Crystal	Space group	System	Theory	Result
V4GeC2As(10-11) surface	P-6m2	V termination above C and, on the other side, As termination above V and C	r²SCAN	mean surface energy 1.94 J/m²; mean tensile surface stress averaged over directions 3.1 N/m
MnSnSb2O8(001) surface	Cmmm	half a plane of SbO2 termination above SnO2 and, on the other side, half a plane of SbO2 termination above MnO2	r²SCAN	mean surface energy 1.23 J/m²; mean tensile surface stress averaged over directions 2.1 N/m
CaZn5	P6/mmm	(10-10) surface, ending in Zn over 2 Zn and, on the other side, ending in CaZn over Zn	r²SCAN	mean surface energy 1.04 J/m²; mean tensile surface stress averaged over directions 0.7 N/m
BaPtSb	P-6m2	(10-10) surface, ending in Pt over Sb and, on the other side, ending in Ba over Sb	r2SCAN+rVV10	mean surface energy 1.11 J/m²; mean tensile surface stress averaged over directions -0.8 N/m
Y-Sc-In compound Y14ScIn	P4/mmm	(100) surface plane, 4 Y termination above Y3Sc and, on the other side, Y3In termination above 4 Y	r²SCAN	mean surface energy 1.07 J/m²; mean tensile surface stress averaged over directions 0.7 N/m
rubidium manganese hydride (Rb3MnH5)	I4/mcm	(110) surface plane, Rb2H2 termination above Rb and, on the other side, Rb termination above 2 H	r²SCAN	mean surface energy 0.28 J/m²; filled surface states above valence top 0.24 eV; mean tensile surface stress averaged over directions 0.1 N/m
magnesium cadmium zinc selenide (Mg2CdZnSe4)	I-42m	(110) surface plane, Se termination above 2 Mg and, on the other side, CdZnSe2 termination above Se	r2SCAN+rVV10	mean surface energy 0.57 J/m²; mean tensile surface stress averaged over directions 0.2 N/m
chalcopyrite zinc tin diphosphide(101) surface	-	half a plane of P termination above Zn	r²SCAN	mean surface energy 0.90 J/m²; empty surface states below conduction bottom 0.74 eV; mean tensile surface stress averaged over directions 1.6 N/m
tantalum sulfide (Ta5S8)	P63/mmc	(10-11) surface plane, 2 S termination above 4 Ta and, on the other side, 2 S termination above Ta, 2 S, 2 S and 4 Ta	r²SCAN	mean surface energy 1.30 J/m²; mean tensile surface stress averaged over directions 0.9 N/m
dysprosium chromium germanide (DyCr6Ge6)	Amm2	(011) surface plane, 2 Ge termination above Dy and, on the other side, 2 Ge termination above 2 Cr	r²SCAN	mean surface energy 1.28 J/m²; mean tensile surface stress averaged over directions 0.2 N/m
Zr4Ir2N	Fd-3m	(100) surface, ending in Zr over 2 Ir and, on the other side, ending in 4 Zr over Zr	r²SCAN	mean surface energy 2.16 J/m²; mean tensile surface stress averaged over directions 2.4 N/m
CdSnSbAs	Cc	(021) surface, ending in CdSn over CdSn and Sb2As2 and, on the other side, ending in Sb2As2 over CdSn	r2SCAN+rVV10	mean surface energy 0.55 J/m²; mean tensile surface stress averaged over directions 0.3 N/m
dysprosium iron germanide (DyFe2Ge2)	I4/mmm	(101) surface plane, Dy termination above Fe and, on the other side, Fe termination above Ge	r²SCAN	mean surface energy 1.67 J/m²; mean tensile surface stress averaged over directions -0.2 N/m
BeGeAsP	I212121	(011) surface, ending in half a plane of As over Be	r²SCAN	mean surface energy 1.16 J/m²; empty surface states below conduction bottom 0.44 eV; mean tensile surface stress averaged over directions 2.7 N/m
Ce3Al4Si6	P-3m1	(0001) surface, ending in Al over Si and Ce	r²SCAN	mean surface energy 0.90 J/m²; mean tensile surface stress averaged over directions 0.4 N/m
magnesium beryllium tin phosphide (MgBeSn2P4)	I-4	(112) surface plane, 2 P (out of 3 P) termination above MgBeSn2 and, on the other side, P (out of 3 P) termination above P	r²SCAN	mean surface energy 1.11 J/m²; mean tensile surface stress averaged over directions 0.6 N/m
strontium zinc nitride (Sr6Zn2N)	P21/c	(001) surface plane, half a plane of Sr termination above 2 Zn and, on the other side, half a plane of Sr termination above 2 Sr	r²SCAN	mean surface energy 0.57 J/m²; mean tensile surface stress averaged over directions 0.3 N/m
Sr-Zn-Bi compound SrZnBi2	I4/mmm	(001) surface plane, Sr termination above Bi and, on the other side, 2 Bi termination above Sr	r2SCAN+rVV10	mean surface energy 0.91 J/m²; mean tensile surface stress averaged over directions -1.2 N/m
La4Rh3	I-43d	(211) surface, ending in La over La and Rh and, on the other side, ending in La over Rh	r²SCAN	mean surface energy 0.90 J/m²; mean tensile surface stress averaged over directions 1.4 N/m
B2 ScPt	Pm-3m	(111) surface, ending in Sc over Pt and, on the other side, ending in Pt over Sc	r²SCAN	mean surface energy 1.50 J/m²; mean tensile surface stress averaged over directions 2.0 N/m
Sc6Rh7Al16	Fm-3m	(100) surface, ending in 4 Al over Sc and, on the other side, ending in 4 Al over Sc4Rh3	r²SCAN	mean surface energy 1.82 J/m²; mean tensile surface stress averaged over directions 1.1 N/m
calcium gold silicide (CaAu2Si2)	I4/mmm	(001) surface plane, Ca termination above Si and, on the other side, Si termination above 2 Au	r²SCAN	mean surface energy 1.34 J/m²; mean tensile surface stress averaged over directions -0.8 N/m
LaPd6Ga4	P-6m2	(0001) surface, ending in LaPd3Ga over Pd3Ga3 and, on the other side, ending in Pd3Ga3 over LaPd3Ga	r²SCAN	mean surface energy 1.33 J/m²; mean tensile surface stress averaged over directions 1.8 N/m
Ca-Co-Ga compound CaCo2Ga3	Cmcm	(100) surface plane, Ga termination above Co and, on the other side, CaGa termination above Ga	r²SCAN	mean surface energy 1.16 J/m²; mean tensile surface stress averaged over directions 0.6 N/m